| formula | symmetry | functional | result |
|---|---|---|---|
| Mg₂ZnF₆ | P4₂/mnm | DFT-r2SCAN | unit cell volume (Z = 2) 199.4 Å³ |
| NaLi₂Au₃C₆ | R32 | DFT-PBEsol | unit cell volume (hexagonal axes, 36 atoms) 620.8 Å³ |
| MgPdCuGe | F4̄3m | SCAN | conventional cell volume (16 atoms) 230.6 Å³ |
| CsRhTe2 | R-3m | DFT-PBEsol | unit cell volume (hexagonal axes) 358.0 Å³; number of formula units Z 3; volume per atom 29.83 Å³ |
| CaSc₂Ni₃ | P4/mmm | DFT-HSE06 | cell volume V (Z = 1) 103.0 Å³ |
| Ba₄Sr₅Zn₂ | P2/m | DFT-r2SCAN | cell volume (Z = 1) 573.0 Å³ |
| HfCuZn₂ | F4̄3m | TM | volume of the unit cell 233.9 Å³; number of atoms in the cell 16 |
| Li₂AlSn | P4/mmm | DFT-r2SCAN | cell volume 72.68 Å³; number of atoms in the cell 4 |
| K₂LiOs₂O₆ | R3̄ | DFT-PBE | volume of the unit cell (hexagonal axes, 33 atoms) 468.5 Å³; volume per atom 14.20 Å³ |
| V₂PdCuS₄ | P3̄m1 | DFT-PBEsol | unit cell volume (8 atoms) 121.8 Å³ |
| IrCoSi₄ | P4/mmm | DFT-PBEsol | unit cell volume 82.65 Å³; number of atoms in the cell 6; volume per atom 13.78 Å³ |
| Sr3PdIn2 | Pnma | DFT-r2SCAN | volume of the unit cell (24 atoms) 815.5 Å³ |